DFT results

When p-type transport in Hf3SiO8 (P-43m) is calculated with r2SCAN+SOC (remark: The holes are so heavy that they may hop rather than move in bands, which the calculation assumes), the maximum power factor divided by relaxation time at 300 K is 35 ×10¹⁰ W/(m K² s), the maximum power factor divided by relaxation time at 600 K is 43 ×10¹⁰ W/(m K² s) and the maximum power factor divided by relaxation time at 900 K is 44 ×10¹⁰ W/(m K² s).
We ran HSE06 hybrid DFT on CuZn2Ge (P6_3/mmc) (at the lattice parameters of IrZn2Ge) and found that its computed E_gap is 0.0 eV.
When La migration by the interstitial mechanism in ZrSiO4 (I41/amd) (zircon-type, charge +3) is calculated with HSE06 hybrid DFT (remark: In r2SCAN a form with the displaced host atom further from the guest, or the host further rearranged, lies up to 0.2 eV below the lowest compact form), the Em along [0 0 1] is 1.77 eV.
When holes in Cu2ZnSiSe4 (I-42m) is calculated with r2SCAN+SOC (remark: The undoped crystal's own electrons and holes change the coefficient by 10 μV/K or more up to 10¹⁸ per cm³ at 900 K, and the second set's often at heavier doping and lower temperature too. Those values hang on the gap, and on giving electrons and holes the same relaxation time. r2SCAN usually makes a gap too narrow. HSE06 gives these bands a gap of 1.50 eV), the Seebeck coefficient at 900 K and a carrier concentration of 1e+18 cm⁻³ is 274 μV K⁻¹, the Seebeck coefficient at 900 K and a carrier concentration of 1e+19 cm⁻³ is 530 μV K⁻¹, the Seebeck coefficient at 900 K and a carrier concentration of 1e+20 cm⁻³ is 345 μV K⁻¹ and the Seebeck coefficient at 900 K and a carrier concentration of 1e+21 cm⁻³ is 178 μV K⁻¹.